Simulation summary

Q: What does DFT-r2SCAN give for the (100) surface of B2 ZrPd (space group Pm-3m) (ending in half a plane of Pd over Zr)?
A: The surface energy is 1.68 J m⁻².

Task: estimate the r²SCAN+rVV10 result for the (210) surface of C2KLi (space group No. 62).
Answer: surface energy 0.47 J m⁻²

Task: estimate the DFT-r2SCAN result for the (1-10) surface of Al7GaIn24N32 (space group No. 1).
Answer: surface energy 1.54 J m⁻²

Q: What does DFT-r2SCAN give for the (11-26) surface of AsCdInMgSe2 (space group No. 160)?
A: The surface energy is 0.51 J m⁻².

Task: estimate the PET-MAD-S 1.6 (machine-learned potential) result for the (11-20) surface of YScCu2Ga2 (space group P-3m1) (6.4 Å film).
Answer: surface energy 1.67 J m⁻²

Q: What does r²SCAN+rVV10 give for the (101) surface of Hg3CdTe4 (space group I-42m) (remark: perhaps lowered by a distortion)?
A: The surface energy is 0.34 J m⁻².

Task: estimate the DFT-r2SCAN result for the (210) surface of BCaO4Sc (space group No. 62).
Answer: surface energy 0.77 J m⁻²

Task: estimate the DFT-r2SCAN result for the (331) surface of Ni6GaSi (space group Fm-3m).
Answer: surface energy 2.25 J m⁻²

Task: estimate the r²SCAN+rVV10 result for the (010) surface of Bi5GaZn2 (space group No. 8).
Answer: surface energy 0.42 J m⁻²

Task: estimate the r²SCAN+rVV10 result for the (20-3) surface of Mn7Zr6 (space group No. 12).
Answer: surface energy 2.18 J m⁻²

Task: estimate the DFT-r2SCAN result for the (103) surface of Al2Au2Zn (space group No. 59) (remark: perhaps lowered by a distortion).
Answer: surface energy 1.07 J m⁻²

Q: What does DFT-r2SCAN give for the (211) surface of NaCaSb (space group P4/nmm)?
A: The surface energy is 0.52 J m⁻².